DFT results

Formula, Space group, System, Theory, Frequency below which heat is carried in 100 nm grains (50%) [cm-1], Frequency below which heat is carried in 100 nm grains (90%) [cm-1]
CuZn2AlSe4, I-42m, at 300 K, r²SCAN, 51, 110
BaMnSi2S6, "C2/c, #15", temperature: 600 K, r²SCAN, 51, 421
Cu2Ge3O8, "C2/m, #12", temperature: 600 K, r²SCAN, 85, 320
Y2WO6, P212121, at 600 K, r²SCAN, 55, 157
cubic promethium(III) oxide, -, temperature: 300 K, r²SCAN, 65, 140
indium monotelluride (InTe), "R-3m, #166", temperature: 600 K, r2SCAN+rVV10, 35, 63
MnGeS3, "P21/c, #14", temperature: 300 K, r2SCAN+rVV10, 45, 164
PrZnSbO, "P4/nmm, #129", temperature: 300 K, r²SCAN, 67, 359